Within DFT-r2SCAN, Cd1 Cs1 Se3 Tb1 (Cmcm) (remark: 4f moments left out) is found to have a magnetic moment of 0.00 μB per formula unit.
Bi2 Cd2 Na4 O1 (I4/mmm) was studied in r²SCAN+rVV10, where its magnetic moment per formula unit equals 0.00 μB.
stannite Cu₂HgSiTe₄ was studied in r²SCANh, where its net moment per formula unit equals 0.00 μB.
Within DFT-r2SCAN, C2 Nb1 W1 (Pnma) is found to have a total spin moment per formula unit of 0.00 μB.
Within r²SCANh, Mg4 N4 Ti1 (P1̄) is found to have a total magnetic moment of 0.00 μB per formula unit.
Ga5 P3 Se3 (Cc) was studied in r²SCAN+rVV10, where its net moment per formula unit equals 0.00 μB.
Within DFT-r2SCAN, NaLi2LaBi2 (P-3m1) is found to have a net magnetic moment per formula unit of 0.00 μB.
Within DFT-r2SCAN, In1 V2 (I4/mmm) is found to have a magnetic moment per formula unit of 0.00 μB.